| Crystal | Symmetry | Method | Result |
|---|---|---|---|
| SrLuMoH₇ | P3m1 | r²SCAN | formation enthalpy -0.37 eV atom⁻¹ |
| Cs₂Au₃ | Immm | r2SCAN+rVV10, from the optical spectrum | conduction-electron plasma energy 3.74 eV |
| Al₃Ga₃₃N₃₆ with the Li–O pair defect | - | HSE06 with charge correction, and PBE+U band edges corrected to HSE06 | energy level above the valence-band maximum (VBM) 1.030 eV |
| 2H-germanium | - | GGA-PBE | lowest zone-center optical phonon frequency (negative if imaginary) 52.21 cm-1 |